Calculated properties

Task: estimate the HSE result for Ca2NiTiO6 in R-3.
Answer: electronic permittivity 7.26, refractive index 2.69, birefringence 0.018, reflectance below the gap 0.210 and electronic polarisability 17.0 Å³ per formula unit

Task: estimate the r²SCAN result for Sc3RhPd2Sn3 in P-62m.
Answer: mean Bader charge (Sc) 1.58 e, mean Bader charge (Rh) -1.23 e, mean Bader charge (Pd) -1.44 e and mean Bader charge (Sn) -0.22 e

Q: What does r²SCAN+rVV10 give for BaAg3Sb2 in C2/m?
A: The resistivity times mean free path along worst axis is 140 ×10⁻¹⁶ Ω m².

Task: estimate the r²SCAN result for Sc2HfCo in Cmcm.
Answer: resistivity times mean free path along worst axis 84.6 ×10⁻¹⁶ Ω m²

Q: What does r²SCAN give for Mg2Cd5STe6 in R3m (+2.4% biaxial strain in the (0001) plane, other dimensions held)?
A: The lowest optical phonon at the zone centre (negative if imaginary) is 18.15 cm⁻¹.

Q: What does HISS give for KCuTe in P-6m2?
A: The electron effective mass is 0.19 electron masses.

Task: estimate the r²SCAN result for Pd5Bi in C2/m.
Answer: elastic constant (C11) 215 GPa, elastic constant (C12) 134 GPa, elastic constant (C13) 118 GPa, elastic constant (C22) 196 GPa, elastic constant (C23) 124 GPa and elastic constant (C33) 237 GPa

Q: What does PBEsol+DMFT give for PdIn2F5 in P4/mmm (-1% equibiaxial strain in (001))?
A: The largest lasting moment of a d shell in the paramagnet is 1.663 μB and the largest instantaneous moment of a d shell is 1.744 μB.

Q: What does diffusion Monte Carlo on cohesion (with LDA's fixed nodes) give for Ca5(BO3)3F in Cm?
A: The cohesive energy by diffusion Monte Carlo is 6.21 eV per atom.

Q: What does r²SCAN give for Rh3PtGe4 in Pm?
A: The reflectance (450 nm) is 50 %, the reflectance (550 nm) is 51 %, the reflectance (633 nm) is 50 % and the reflectance (650 nm) is 50 %.

Task: estimate the r²SCAN result for ScMg2Ni in Cmcm.
Answer: volume 19.0 Å³ per atom

Q: What does r²SCAN give for SrYCuSe3 in Cmcm?
A: The mean Bader basin volume (Sr) is 19.5 Å³, the mean Bader basin volume (Y) is 14.8 Å³, the mean Bader basin volume (Cu) is 14.6 Å³ and the mean Bader basin volume (Se) is 32.7 Å³.